{"formula": "KPb2Cl5", "sg": "No. 140", "xc": "r²SCAN+rVV10", "net spin moment [μB per atom]": 0.00}
{"formula": "Ba2SrPt2", "sg": "No. 148", "xc": "DFT (r2SCAN)", "net spin moment [μB per atom]": 0.00}
{"formula": "BaBeP2O7", "sg": "No. 5", "xc": "DFT (r2SCAN)", "net spin moment [μB per atom]": 0.00}
{"formula": "KMn2SbSe", "sg": "No. 12", "xc": "r²SCAN+rVV10", "net spin moment [μB per atom]": 0.00}
{"formula": "KPdCl3", "sg": "No. 62", "xc": "DFT (r2SCAN)", "net spin moment [μB per atom]": 0.00}
{"formula": "ordered ScTe0.5Se0.5", "sg": "No. 187", "xc": "optB86b-vdW", "net spin moment [μB per atom]": 0.00}
{"formula": "KCu3Se2", "sg": "No. 164", "xc": "DFT (r2SCAN)", "net spin moment [μB per atom]": 0.00}
{"formula": "Mo2ReAlSi5", "sg": "No. 42", "xc": "DFT (r2SCAN)", "net spin moment [μB per atom]": 0.00}
{"formula": "EuSi(PO4)2", "sg": "P-3", "xc": "hybrid DFT (HSE06)", "net spin moment [μB per atom]": 0.58}
{"formula": "CoZrF7", "sg": "No. 63", "xc": "DFT (r2SCAN)", "net spin moment [μB per atom]": 0.00}
{"formula": "Cs3P7", "sg": "No. 76", "xc": "hybrid DFT (HSE06)", "net spin moment [μB per atom]": 0.00}
{"formula": "Cs2MoF4", "sg": "No. 123", "xc": "r²SCAN+U", "net spin moment [μB per atom]": 0.00}
{"formula": "Hf2Zr3Sb3", "sg": "No. 193", "xc": "DFT (r2SCAN)", "net spin moment [μB per atom]": 0.15}
{"formula": "MgMn4O8", "sg": "No. 2", "xc": "r²SCAN+U", "net spin moment [μB per atom]": 0.00}
{"formula": "BaAu2Se2", "sg": "I41/amd", "xc": "r²SCAN+rVV10", "net spin moment [μB per atom]": 0.00}
{"formula": "K2ReMnH6", "sg": "No. 225", "xc": "DFT (r2SCAN)", "net spin moment [μB per atom]": 0.00}
{"formula": "MnSnCl6", "sg": "No. 146", "xc": "DFT (LDA)", "net spin moment [μB per atom]": 0.62}
{"formula": "Ac2Cu2O5", "sg": "No. 55", "xc": "DFT (r2SCAN)", "net spin moment [μB per atom]": 0.00}
{"formula": "Ba3AuBiI2", "sg": "No. 123", "xc": "hybrid DFT (HSE06)", "net spin moment [μB per atom]": 0.00}
{"formula": "LiAuF4", "sg": "No. 12", "xc": "DFT (r2SCAN)", "net spin moment [μB per atom]": 0.00}
{"formula": "BaCaVO4", "sg": "No. 129", "xc": "r²SCAN+U", "net spin moment [μB per atom]": 0.00}
{"formula": "RbPdPS4", "sg": "No. 140", "xc": "r²SCAN+rVV10", "net spin moment [μB per atom]": 0.00}
{"formula": "TiMnGe", "sg": "P-62m", "xc": "DFT (r2SCAN)", "net spin moment [μB per atom]": 0.86}
{"formula": "CdCl2", "sg": "No. 58", "xc": "r²SCAN+rVV10", "net spin moment [μB per atom]": 0.00}